Computed values

We ran r2SCAN+rVV10 on the (100) surface of C9H11ClCuN6 in Pmn21 (ending in H over H and N and, on the other side, ending in CuC3N2H3Cl over H) and found that its avg. surface energy γ_s is 0.27 J m⁻², its onset of empty surface states below the bulk CB edge is 0.86 eV and its tensile surface stress averaged over both faces and all in-plane directions is 0.4 N/m.